Calculated properties

Cs2Cr4O13 [P21/c] by r2SCAN shifted to the HSE06 gap => refractive index along the b axis at 589 nm 1.99, refractive index at 589 nm in a direction 11° from the a axis 2.02, principal refractive index at 589 nm (axis inclined 23° to c) 2.04
NbLi8O6 [P-1] by DFT (r2SCAN) => mh* along [110] 3.2 m_0, effective hole mass 2° away from the [101] direction 7.5 m_0
NiHfF6 [R-3] by r2SCAN+U => average net Bader charge per Ni atom 1.55 e, average net Bader charge per Hf atom 2.94 e, average net Bader charge per F atom -0.75 e
CuAsO3 [R-3] by HSE06 + SOC => Seebeck coefficient at zero doping and T = 600 K -563 μV K⁻¹, Seebeck coefficient at zero doping and T = 900 K -366 μV K⁻¹
Nb3K2O5Cl7 [C2/c] by DFT (r2SCAN) (remark: without LO-TO splitting) => highest Γ-point phonon frequency 941 1/cm
Ag5MgY4 [P4/mmm] by DFT (r2SCAN) => (ρλ)_max (worst transport axis) 17.9 ×10⁻¹⁶ Ω m²
Ag3Ni2Y2 [Cmmm] by DFT (r2SCAN) => real part of the dielectric constant at a wavelength of 633 nm -4.2, Im(ε) at 633 nm 18
post-perovskite CaPtO3(010)/β-Zr2N2S(0001) by r2SCAN+rVV10 with HSE06 band edges => valence band discontinuity ΔEv (positive if higher in the film) -1.71 eV, conduction band discontinuity ΔEc (positive if higher in the film) -0.03 eV